When Ni3AsS (space group Pmc21) is calculated with DFT-r2SCAN, the V_zz at the As nucleus is 10.7 ×10²¹ V/m², the quadrupole asymmetry parameter for arsenic is 0.18, the As quadrupolar coupling constant C_Q (absolute value) is 80.2 MHz, the frequency of the uppermost As NQR line is 40.3 MHz, the V_zz at the S nucleus is -1.84 ×10²¹ V/m² and the quadrupole asymmetry parameter for sulfur is 0.11.

We ran r2SCAN+U on cubic perovskite NiAgF3 and found that its V_zz at the Ag nucleus is 0.00 ×10²¹ V/m², its V_zz at the Ni nucleus is 0.00 ×10²¹ V/m², its V_zz at the F nucleus is 8.61 ×10²¹ V/m² and its quadrupole asymmetry parameter for fluorine is 0.00.

We ran DFT-r2SCAN on La3Rh8Sn (space group R3m) and found that its V_zz at the Sn nucleus is -2.02 ×10²¹ V/m² and its quadrupole asymmetry parameter for tin is 0.00.

We ran DFT-r2SCAN on In2ZnPt2RhZr3 (space group Amm2) and found that its V_zz at the Rh nucleus is 8.43 ×10²¹ V/m², its quadrupole asymmetry parameter for rhodium is 0.45, its V_zz at the Zn nucleus is -1.56 ×10²¹ V/m², its quadrupole asymmetry parameter for zinc is 0.53, its Zn quadrupolar coupling constant C_Q (absolute value) is 4.60 MHz and its frequency of the uppermost Zn NQR line is 1.31 MHz.

We ran r2SCAN+U on Rh2FeO6 (space group P-31m) and found that its V_zz at the Fe nucleus is 0.19 ×10²¹ V/m², its quadrupole asymmetry parameter for iron is 0.00, its V_zz at the Rh nucleus is 3.26 ×10²¹ V/m², its quadrupole asymmetry parameter for rhodium is 0.00, its V_zz at the O nucleus is -6.76 ×10²¹ V/m² and its quadrupole asymmetry parameter for oxygen is 0.15.

We ran r2SCAN+rVV10 on C8H10CuN4O6 (space group P-1) and found that its V_zz at the Cu nucleus is -13.9 ×10²¹ V/m², its quadrupole asymmetry parameter for copper is 0.37, its Cu quadrupolar coupling constant C_Q (absolute value) is 74.1 MHz and its frequency of the uppermost Cu NQR line is 37.9 MHz.

We ran r2SCAN+rVV10 on C24H34O2S2 (space group P-1) and found that its V_zz at the O nucleus is -17.2 ×10²¹ V/m², its quadrupole asymmetry parameter for oxygen is 0.17, its O quadrupolar coupling constant C_Q (absolute value) is 10.7 MHz, its frequency of the uppermost O NQR line is 3.18 MHz, its V_zz at the S nucleus is 15.8 ×10²¹ V/m² and its quadrupole asymmetry parameter for sulfur is 0.53.

We ran r2SCAN+rVV10 on Ca2AgPaS5 (space group Cmc21) and found that its V_zz at the Ag nucleus is -7.14 ×10²¹ V/m², its quadrupole asymmetry parameter for silver is 0.17, its V_zz at the Pa nucleus is 25.0 ×10²¹ V/m² and its quadrupole asymmetry parameter for protactinium is 0.03.

When BiAuCa4O (space group I4mm) is calculated with r2SCAN+rVV10, the V_zz at the Bi nucleus is 9.18 ×10²¹ V/m², the quadrupole asymmetry parameter for bismuth is 0.00, the Bi quadrupolar coupling constant C_Q (absolute value) is 93.7 MHz, the frequency of the uppermost Bi NQR line is 15.6 MHz, the V_zz at the O nucleus is 1.81 ×10²¹ V/m² and the quadrupole asymmetry parameter for oxygen is 0.00.

When Al3Pd12Mg (space group P4/mmm) is calculated with DFT-r2SCAN, the V_zz at the Mg nucleus is 0.19 ×10²¹ V/m², the quadrupole asymmetry parameter for magnesium is 0.00, the Mg quadrupolar coupling constant C_Q (absolute value) is 0.916 MHz and the frequency of the uppermost Mg NQR line is 0.275 MHz.

We ran r2SCAN+rVV10 on SrAgK2Cl5 (space group Cmc21) and found that its V_zz at the Ag nucleus is 9.65 ×10²¹ V/m², its quadrupole asymmetry parameter for silver is 0.50, its V_zz at the Sr nucleus is 2.05 ×10²¹ V/m², its quadrupole asymmetry parameter for strontium is 0.30, its Sr quadrupolar coupling constant C_Q (absolute value) is 15.1 MHz and its frequency of the uppermost Sr NQR line is 2.50 MHz.

We ran r2SCAN+rVV10 on C8H12Br4Se (space group P-1) and found that its V_zz at the Se nucleus is -23.4 ×10²¹ V/m² and its quadrupole asymmetry parameter for selenium is 0.10.

We ran r2SCAN+rVV10 on C14H6BiClN2O4 (space group P-1) and found that its V_zz at the Bi nucleus is -24.6 ×10²¹ V/m², its quadrupole asymmetry parameter for bismuth is 0.56, its Bi quadrupolar coupling constant C_Q (absolute value) is 251 MHz, its frequency of the uppermost Bi NQR line is 40.8 MHz, its V_zz at the Cl nucleus is 15.8 ×10²¹ V/m² and its quadrupole asymmetry parameter for chlorine is 0.05.

When ZrY3K3Se8 (space group R-3m) is calculated with r2SCAN+rVV10, the V_zz at the K nucleus is -1.59 ×10²¹ V/m², the quadrupole asymmetry parameter for potassium is 0.24, the K quadrupolar coupling constant C_Q (absolute value) is 2.32 MHz, the frequency of the uppermost K NQR line is 1.17 MHz, the V_zz at the Y nucleus is 1.45 ×10²¹ V/m² and the quadrupole asymmetry parameter for yttrium is 0.37.

We ran r2SCAN+rVV10 on Ti2ZrTe4 (space group C2/m) and found that its V_zz at the Zr nucleus is -8.40 ×10²¹ V/m², its quadrupole asymmetry parameter for zirconium is 0.77, its Zr quadrupolar coupling constant C_Q (absolute value) is 35.8 MHz, its frequency of the uppermost Zr NQR line is 9.83 MHz, its V_zz at the Ti nucleus is -2.77 ×10²¹ V/m² and its quadrupole asymmetry parameter for titanium is 0.52.

When IrFeLa2Si4 (space group Amm2) is calculated with DFT-r2SCAN, the V_zz at the Fe nucleus is -1.89 ×10²¹ V/m².

When SnRb2O2 (space group P212121) is calculated with DFT-r2SCAN, the V_zz at the Sn nucleus is -23.7 ×10²¹ V/m² and the quadrupole asymmetry parameter for tin is 0.40.

When Cr2YSi2C (space group P4/mmm) is calculated with DFT-r2SCAN, the V_zz at the Y nucleus is -3.34 ×10²¹ V/m², the quadrupole asymmetry parameter for yttrium is 0.00, the V_zz at the Cr nucleus is -5.47 ×10²¹ V/m², the quadrupole asymmetry parameter for chromium is 0.70, the Cr quadrupolar coupling constant C_Q (absolute value) is 19.8 MHz and the frequency of the uppermost Cr NQR line is 10.7 MHz.

When ZnAgCu (space group P4/nmm) is calculated with DFT-r2SCAN, the V_zz at the Cu nucleus is 0.90 ×10²¹ V/m², the quadrupole asymmetry parameter for copper is 0.00, the Cu quadrupolar coupling constant C_Q (absolute value) is 4.76 MHz, the frequency of the uppermost Cu NQR line is 2.38 MHz, the V_zz at the Zn nucleus is -0.22 ×10²¹ V/m² and the quadrupole asymmetry parameter for zinc is 0.00.

We ran DFT-r2SCAN on Ta2Fe3Si (space group P63/mmc) and found that its V_zz at the Si nucleus is -1.88 ×10²¹ V/m² and its quadrupole asymmetry parameter for silicon is 0.00.

When CdAg2SiTe3Se (space group Cm) is calculated with r2SCAN+rVV10, the V_zz at the Se nucleus is 24.4 ×10²¹ V/m² and the quadrupole asymmetry parameter for selenium is 0.35.

When Cr2MoSiO6 (space group P1) is calculated with r2SCAN+U, the V_zz at the Mo nucleus is 5.38 ×10²¹ V/m², the quadrupole asymmetry parameter for molybdenum is 0.26, the Mo quadrupolar coupling constant C_Q (absolute value) is 2.86 MHz, the frequency of the uppermost Mo NQR line is 0.847 MHz, the V_zz at the Si nucleus is 1.90 ×10²¹ V/m² and the quadrupole asymmetry parameter for silicon is 0.02.

When Ba8Rh2O (space group C2/m) is calculated with r2SCAN+rVV10, the V_zz at the Rh nucleus is 3.18 ×10²¹ V/m², the quadrupole asymmetry parameter for rhodium is 0.82, the V_zz at the O nucleus is 0.85 ×10²¹ V/m², the quadrupole asymmetry parameter for oxygen is 0.13, the O quadrupolar coupling constant C_Q (absolute value) is 0.528 MHz and the frequency of the uppermost O NQR line is 0.158 MHz.

When GaCu2Se2S (space group Cc) is calculated with DFT-r2SCAN, the V_zz at the Ga nucleus is -2.17 ×10²¹ V/m², the quadrupole asymmetry parameter for gallium is 0.76, the Ga quadrupolar coupling constant C_Q (absolute value) is 8.99 MHz, the frequency of the uppermost Ga NQR line is 4.91 MHz, the V_zz at the S nucleus is -6.23 ×10²¹ V/m² and the quadrupole asymmetry parameter for sulfur is 0.88.